{"compound": "Ca2FeSbO6", "space_group": "#14", "method": "r2SCAN+U", "cell volume (Z = 2) [Å³]": 233.6}
{"compound": "VCrMn2Fe2Ge2", "space_group": "#160", "method": "revTPSS", "cell volume (hexagonal axes) [Å³]": 269.8, "number of formula units Z": 3, "volume per atom [Å³]": 11.24}
{"compound": "Na8Cu3Mn2O10", "space_group": "#8", "method": "PBE+U", "cell volume [Å³]": 641.7, "number of atoms in the cell": 46}
{"compound": "ordered In0.25Al0.75P", "space_group": "#38", "method": "DFT (PBEsol)", "cell volume (16 atoms) [Å³]": 345.5}
{"compound": "GeHfO3", "space_group": "#99", "method": "HSE06 hybrid DFT", "remark": "doubtful: two programs disagree under PBEsol", "cell volume (5 atoms) [Å³]": 67.81, "volume per atom [Å³]": 13.56}
{"compound": "PtPdAgSi", "space_group": "#99", "method": "MS-PBEl", "cell volume [Å³]": 59.24, "number of formula units Z": 1}
{"compound": "ordered InTe0.5Se0.25S0.25", "space_group": "#8", "method": "PBE+D3(BJ)", "cell volume (16 atoms) [Å³]": 495.1}
{"compound": "Y2Si2O7 (yttrium pyrosilicate)", "space_group": "#96", "method": "SevenNet-0+D3(BJ) (machine-learned potential)", "cell volume [Å³]": 541.2, "number of atoms in the cell": 44, "volume per atom [Å³]": 12.30}
{"compound": "InN", "space_group": "F-43m", "method": "PBEsol+D3(BJ)", "cell volume (Z = 4) [Å³]": 120.6}
{"compound": "GaAl5As5P", "space_group": "Cm", "method": "PET-OMat-S (machine-learned potential)", "cell volume [Å³]": 443.7, "number of atoms in the cell": 24}
{"compound": "CuAu-ordered GaAlAs2", "space_group": "P-4m2", "method": "PET-MAD-S 1.6 (machine-learned potential)", "cell volume [Å³]": 91.53, "number of atoms in the cell": 4}
{"compound": "TaReRu2", "space_group": "#225", "method": "r2SCAN meta-GGA", "cell volume [Å³]": 244.0, "number of formula units Z": 4}
{"compound": "K4Se3S", "space_group": "#156", "method": "rev-vdW-DF2", "cell volume [Å³]": 261.6, "number of formula units Z": 1}
{"compound": "YScAlN3", "space_group": "#156", "method": "PET-OMAD-S (machine-learned potential)", "cell volume [Å³]": 67.25, "number of atoms in the cell": 6, "volume per atom [Å³]": 11.21}
{"compound": "MgHfBi", "space_group": "I4/mmm", "method": "r2SCAN meta-GGA", "cell volume (Z = 4) [Å³]": 290.2}
{"compound": "CaZrPd2Pb", "space_group": "#65", "method": "DFT (PBEsol)", "cell volume (20 atoms) [Å³]": 412.3, "volume per atom [Å³]": 20.62}
{"compound": "ordered ZnSe0.5Te0.5", "space_group": "#166", "method": "DFT (PBE)", "cell volume (hexagonal axes, 12 atoms) [Å³]": 263.1}
{"compound": "Ba2SrAu3O6", "space_group": "#12", "method": "HSE03", "cell volume [Å³]": 532.7, "number of atoms in the cell": 24}
{"compound": "WSnTe4", "space_group": "#156", "method": "DFT-LDA", "cell volume (6 atoms) [Å³]": 161.4}
{"compound": "BaCu", "space_group": "P63/mmc", "method": "DFT-LDA", "cell volume [Å³]": 254.3, "number of formula units Z": 4}
{"compound": "CoAl2Se4", "space_group": "#111", "method": "r2SCAN+rVV10", "cell volume (Z = 1) [Å³]": 171.6}
{"compound": "FeRh5", "space_group": "C2/m", "method": "r2SCAN meta-GGA", "cell volume (12 atoms) [Å³]": 162.6}
{"compound": "Li3AcBi2", "space_group": "#164", "method": "N12-SX", "cell volume [Å³]": 151.4, "number of atoms in the cell": 6}
{"compound": "Pb3In2Se3Cl2", "space_group": "#160", "method": "r2SCAN+rVV10", "cell volume (hexagonal axes, Z = 3) [Å³]": 898.2}